| Crystal | Space group | System | Method | Longest Ba bond length in the first coordination shell [Å] | Change in cell volume [%] |
|---|---|---|---|---|---|
| Ba<sub>4</sub>SeTe<sub>3</sub> | Pmmm, no. 47 | at 3 GPa | r²SCAN | 3.479 | -7.519 |